With r²SCAN, we obtain for CrMnB2 (Amm2) an E_hull of 11 meV/atom, a cohesive energy (E_coh) of 5.21 eV/atom, a Fermi-level density of states of 0.30 per eV per atom, an unenhanced Sommerfeld coefficient γ of 2.80 mJ/(mol K²) and a density of 6.37 g/cm³.

Calculations on Sr4Ga10Ge13 (I-43m) (element: Sr) with a learned potential, harmonic, at constant volume, without any electrons' part, on a structure that the potential relaxed and DFT didn't yield a harmonic heat capacity at 298 K by a learned potential of 640 J/(mol K).